formula & space group & method & result \\
\hline
trigonal CH & P-3m1, No. 164 & DFT-r2SCAN & cell volume V (4 atoms) 27.12 Å³ \\
hexagonal AuInLa & P-62m, No. 189 & DFT-PBE & unit-cell volume (Z = 3) 232.9 Å³; volume per atom 25.88 Å³ \\
Ba2Mn3O5 & Immm & SevenNet-0 (machine-learned potential) & volume of the conventional unit cell 313.1 Å³; number of formula units Z 2 \\
Ag2BiAsO6 & C2 & DFT-HSE06 & unit-cell volume (Z = 2) 277.1 Å³; volume per atom 13.86 Å³ \\
hexagonal B$_{2}$Ta & P6$_{3}$/mmc, No. 194 & DFT-r2SCAN & unit cell volume 116.8 Å³; number of atoms in the cell 12 \\
PdIn26N27 & F-43m & DFT-HSE06 & cell volume V (Z = 4) 3333 Å³ \\
tetragonal AuNi$_{2}$Zn & P4/mmm, No. 123 & DFT-r2SCAN & unit cell volume (Z = 1) 51.32 Å³ \\
hexagonal BaGeZn & P6$_{3}$/mmc, No. 194 & DFT-r2SCAN & unit-cell volume (Z = 2) 165.8 Å³ \\
orthorhombic Au$_{4}$FK$_{5}$O$_{8}$ & Pmmm, No. 47 & DFT-r2SCAN & volume of the unit cell 283.0 Å³; number of atoms in the cell 18 \\
SrLiAs & P63/mmc & optB88-vdW & unit cell volume 144.1 Å³; number of formula units Z 2 \\
rhombohedral Co$_{9}$La$_{2}$Y & R-3m, No. 166 & DFT-r2SCAN & unit-cell volume (hexagonal axes) 555.5 Å³; number of atoms in the cell 36; volume per atom 15.43 Å³ \\
D022 Al$_{3}$Ti & I4/mmm, No. 139 & DFT-r2SCAN & unit cell volume (Z = 2) 125.2 Å³; volume per atom 15.65 Å³ \\